We ran DFT-r2SCAN on orthorhombic Sn$_{4}$HgCs$_{3}$ in Pmmn and found that its energy above the ground-state hull is 22 meV/atom, its cohesive energy is 2.27 eV atom⁻¹, its DOS at E$_{F}$ is 0.39 per eV per atom, its γ$_{bare}$ is 7.28 mJ/(mol K²), its mass per unit volume is 5.02 g/cm³ and its SOC-corrected formation energy is -0.343 eV atom⁻¹.

When tetragonal PdGaCu$_{2}$Zr$_{8}$ in P422 is calculated with PBEsol+DMFT, the Sommerfeld coefficient γ is 40.21 mJ/(mol K²).